crystal  case  functional  result
A15 AlV3  Nb-for-Al substitution (Nb_Al), 12.5% Nb  DFT-r2SCAN  cell length a 4.793 Å; avg. dopant–NN distance (12 neighbors) 2.717 Å; atomic volume change ΔΩ/Ω_0 0.656 %
B2 CdYb  Pb-for-Cd substitution (Pb_Cd), 1 in 16  DFT-r2SCAN  cell length a 3.750 Å; avg. dopant–NN distance (8 neighbors) 3.260 Å; atomic volume change ΔΩ/Ω_0 0.550 %